Calculated properties

We ran r²SCAN with HSE06 band edges on Bi vacancy in BiSc(BO3)2 [R-3] and found that its zero phonon line (electron capture at charge -2) is 3.82 eV, its relaxation energy (electron capture at charge -2) is 1.40 eV, its mean phonon energy (electron capture at charge -2) is 86 meV, its lower bound on the Huang Rhys factor (electron capture at charge -2) is 16.3, its classical barrier to nonradiative capture (electron capture at charge -2) is 1.05 eV and its emission peak if radiative (electron capture at charge -2) is 2.42 eV. We ran DFT-PBEsol on CdZnSe2 [P63mc] (remark: doubtful) and found that its lattice thermal conductivity along the c axis at 300 K is 4.710 W/(m K). When Au$_{4}$Mn [Immm] is calculated with r²SCAN + SOC, the spin magnetisation is 0.59 T. Experiment gives Au4Mn (Ni4Mo type, I4/m) a saturation moment per atom of 0.83 μB (extrapolated to 0 K). When FeCrCaC$_{2}$ [I$\bar{4}$m2] is calculated with DFT-r2SCAN, the unscreened plasma energy of free electrons is 3.03 eV, the least unscreened plasma energy over polarisations is 1.51 eV, the lowest plasmon is 11.98 eV, the sunlight absorbed by an opaque piece is 56 %, the daylight through a 10 nm film is 42 % and the width of hyperbolic range is 0.00 eV.